DFT results

YMn2BC [Cm] | DFT-r2SCAN | log moment slope with log volume 2.10 | hydrostatic bulk modulus 136 GPa
ErCoAl [Amm2] | DFT-r2SCAN (remark: 4f moments left out; the magnetic order is undecided) | net magnetic moment 0.22 μB per atom [measured: ErCoAl (MgZn2 type, P63/mmc): saturation moment per atom 2.77 μB]
Hf2Zn [I4/mmm] | PBEsol + spin-orbit coupling | plasma energy 4.2 eV | root mean square Fermi speed 0.43 ×10⁶ m/s | states of both spins at Fermi level 0.70 per eV per atom | electron phonon coupling lambda 0.46 | transport electron phonon coupling 0.49 | phonon energy below which half of the transport coupling lies 12 meV
SrAu<sub>5</sub>In<sub>2</sub> [#71] | DFT-r2SCAN | resistivity times mean free path along worst axis 18.3 ×10⁻¹⁶ Ω m²
SrHI<sub>2</sub> [#12] | r2SCAN+rVV10 | electrons per atom (filled shells, H 1s) 1.0 | band centre from the valence band top (filled shells, H 1s) -5.47 eV | electrons per atom (filled shells, I 5p) 5.7 | band centre from the valence band top (filled shells, I 5p) -1.13 eV
La<sub>2</sub>PdAg<sub>3</sub> [#25] | DFT-r2SCAN | unscreened plasma energy of free electrons 4.12 eV | least unscreened plasma energy over polarisations 3.53 eV | lowest plasmon 10.26 eV | plasmonic quality −ε1/ε2 at 633 nm 0.47 | sunlight absorbed by an opaque piece 39 % | daylight through a 10 nm film 40 %
Cu<sub>2</sub>O [#63] | DFT-r2SCAN | static dielectric constant 8.8 [measured: Cu2O (cuprite, Pn-3m): static permittivity 7.6 (at 1 MHz)]
BaAg<sub>6</sub>O<sub>4</sub> [#52] | DFT-r2SCAN | elastic constant (C44) 15.5 GPa | elastic constant (C55) 11.8 GPa | elastic constant (C66) 9.8 GPa
BaPtZn [#194] | DFT-r2SCAN | states at the Fermi level per eV per atom of its element (Ba 5d) 0.45 | states at the Fermi level per eV per atom of its element (Pt 5d) 0.13 | states at the Fermi level per eV per atom of its element (Zn 3d) 0.006
MgInAsSe [P3m1] | DFT-HSE06 | calculated least direct gap 1.33 eV | density 4.39 g/cm³ | energy above competing phases 60 meV/atom
cesium scandium uranium telluride (Cs2Sc2UTe6) [C2/m] | r2SCAN+rVV10 | energy above hull 8 meV/atom | cohesive energy 4.18 eV/atom | density 5.22 g/cm³
Sr<sub>2</sub>N<sub>2</sub>Cl [#15] | DFT-PBEsol | density 4.125 g/cm³ | mean distance to the nearest neighbour 2.065 Å | lattice constant a 14.51 Å | lattice constant b 4.021 Å | lattice constant c 6.748 Å | β of the conventional cell 102.6 °
Si7C3Ge4 [P1], Bi substituting for Si (site 6 of 7), 1 in 14 | DFT-PBEsol | substitution energy 1.78 eV
Zr<sub>2</sub>SnN [#194] | DFT-r2SCAN | formation energy -1.22 eV per atom
Sr2NiSb2 [C2/m] | r2SCAN+rVV10 | field gradient Vzz (Ni) 1.39 ×10²¹ V/m² | field gradient's asymmetry (Ni) 0.34 | quadrupole coupling size (Ni) 5.43 MHz | highest NQR line (Ni) 2.77 MHz
TiSn<sub>9</sub>O<sub>20</sub> (10-1) surface [#12], outermost layer 5 O, subsurface TiSn<sub>9</sub>O<sub>10</sub> | DFT-r2SCAN | filled surface states above valence top 0.44 eV | empty surface states below conduction bottom 0.15 eV | tensile surface stress averaged over directions 0.7 N/m